r2SCAN+rVV10 shifted to the HSE06 gap gives Ca2AuSb (Fm-3m) a direct absorption at 589 nm of 70 per μm and an efficiency of an ideal solar cell 0.5 μm thick by direct absorption of 7.7 %.

r2SCAN+U shifted to the HSE06 gap predicts that NdMn3V4O12 (R-3, rhombohedral) has a direct absorption at 589 nm of 53 per μm and an efficiency of an ideal solar cell 0.5 μm thick by direct absorption of 29.3 %.

r2SCAN shifted to the HSE06 gap predicts that Hg2Ta2O7 pyrochlore has a direct absorption at 589 nm of 0.00 per μm and an efficiency of an ideal solar cell 0.5 μm thick by direct absorption of 6.2 %.